Computed values

Within r²SCAN, CuLaCaGe (F$\bar{4}$3m) is found to have a formation energy from the elements of -0.49 eV atom⁻¹.